DFT (r2SCAN) predicts that Zr6Fe9Al2Si [P6_3/mcm, no. 193] has a cell volume V (Z = 2) of 542.2 Å³.

DFT-PBEsol gives In3Ga2P4Sb [R3m, no. 160] a cell volume V (hexagonal axes) of 746.4 Å³ and a number of formula units Z of 3.

DFT (r2SCAN) gives Ca2UPuN4 [P2/m, no. 10] a unit cell volume (Z = 1) of 121.8 Å³ and a volume per atom of 15.23 Å³.

DFT (r2SCAN) gives InAl4NAs4 [Imm2] a unit cell volume (20 atoms) of 418.0 Å³.